Calculated properties

Gd2O2(CO3) (Cmcm) by PBEsol, at the ground state's structure -> estimated EC − E_5d(Ce³⁺) 0.53 eV